First-principles data

- FeZrF6 (P-1): r²SCAN+U largest atomic magnetic moment 3.48 Bohr magnetons, spontaneous magnetization 0.00 T, energy gain of the FM state over the most stable alternative spin configuration -1 meV per magnetic atom
- CaLa$_{2}$Y (R$\bar{3}$m, #166): DFT-r2SCAN largest atomic magnetic moment 0.16 Bohr magnetons, spontaneous magnetization 0.00 T, magnitude of the spin polarization at the Fermi level 0.00 %, energy gain of the FM state over the most stable alternative spin configuration -17 meV per magnetic atom
- Cu$_{2}$Co$_{3}$O$_{5}$ (C2/m, #12): r²SCAN+U largest atomic magnetic moment 2.57 Bohr magnetons, spontaneous magnetization 0.00 T, energy gain of the FM state over the most stable alternative spin configuration -82 meV per magnetic atom
- FeCo$_{4}$Ni$_{4}$ (I4/mmm, #139): DFT-r2SCAN largest atomic magnetic moment 2.97 Bohr magnetons, spontaneous magnetization 1.54 T, magnitude of the spin polarization at the Fermi level 73 %, energy gain of the FM state over the most stable alternative spin configuration 123 meV per magnetic atom
- Lu$_{3}$C$_{2}$Sb (P6$_{3}$/mmc, #194): DFT-r2SCAN (remark: the magnetic order is undecided) largest atomic magnetic moment 0.12 Bohr magnetons, spontaneous magnetization 0.04 T, magnitude of the spin polarization at the Fermi level 53 %, energy gain of the FM state over the most stable alternative spin configuration 3 meV per magnetic atom
- orthorhombic perovskite FeTiO$_{3}$: r²SCAN+U largest atomic magnetic moment 3.42 Bohr magnetons, spontaneous magnetization 0.00 T, energy gain of the FM state over the most stable alternative spin configuration -18 meV per magnetic atom; vs lab value: FeTiO3 (R-3): ordered moment = 4 μB (for Fe, approximate, neutron diffraction)
- FeOsO$_{4}$ (P$\bar{4}$2$_{1}$m, #113): r²SCAN+U largest atomic magnetic moment 3.91 Bohr magnetons, spontaneous magnetization 0.00 T, energy gain of the FM state over the most stable alternative spin configuration -82 meV per magnetic atom
- ordered FeAs$_{0.5}$P$_{0.5}$ (P2$_{1}$/m, #11): DFT-PBEsol largest atomic magnetic moment 0.77 Bohr magnetons, spontaneous magnetization 0.00 T, magnitude of the spin polarization at the Fermi level 0.00 %
- W$_{2}$Mo (Fd$\bar{3}$m, #227): DFT-r2SCAN (remark: the magnetic order is undecided) largest atomic magnetic moment 0.61 Bohr magnetons, spontaneous magnetization 0.18 T, magnitude of the spin polarization at the Fermi level 24 %, energy gain of the FM state over the most stable alternative spin configuration 1 meV per magnetic atom
- Mn4AlSnGe (C2/m): DFT-r2SCAN (remark: the magnetic order is undecided) largest atomic magnetic moment 4.01 Bohr magnetons, spontaneous magnetization 0.00 T, magnitude of the spin polarization at the Fermi level 0.00 %, energy gain of the FM state over the most stable alternative spin configuration -47 meV per magnetic atom
- Cs$_{9}$Os$_{4}$O$_{21}$ (P1, #1): DFT-r2SCAN (remark: the magnetic order is undecided) largest atomic magnetic moment 0.91 Bohr magnetons, spontaneous magnetization 0.01 T
- Hf$_{4}$NiGa (P4/mcc, #124): DFT-r2SCAN (remark: the magnetic order is undecided) largest atomic magnetic moment 0.06 Bohr magnetons, spontaneous magnetization 0.05 T, magnitude of the spin polarization at the Fermi level 2 %, energy gain of the FM state over the most stable alternative spin configuration 2 meV per magnetic atom
- filled skutterudite SrFe$_{4}$As$_{12}$: DFT-r2SCAN (remark: the magnetic order is undecided) largest atomic magnetic moment 1.16 Bohr magnetons, spontaneous magnetization 0.00 T, magnitude of the spin polarization at the Fermi level 0.00 %
- Ta$_{2}$MnIr$_{3}$GaGe$_{2}$ (P3m1, #156): DFT-r2SCAN largest atomic magnetic moment 3.63 Bohr magnetons, spontaneous magnetization 0.00 T, magnitude of the spin polarization at the Fermi level 0.00 %, energy gain of the FM state over the most stable alternative spin configuration -159 meV per magnetic atom
- KMn2Fe8GaAs4 (P2/m): DFT-r2SCAN largest atomic magnetic moment 3.31 Bohr magnetons, spontaneous magnetization 1.33 T, magnitude of the spin polarization at the Fermi level 35 %, energy gain of the FM state over the most stable alternative spin configuration 14.9 meV per magnetic atom
- Ti$_{4}$MoCo (P$\bar{3}$m1, #164): DFT-r2SCAN largest atomic magnetic moment 1.24 Bohr magnetons, spontaneous magnetization 0.00 T, magnitude of the spin polarization at the Fermi level 0.00 %, energy gain of the FM state over the most stable alternative spin configuration -27 meV per magnetic atom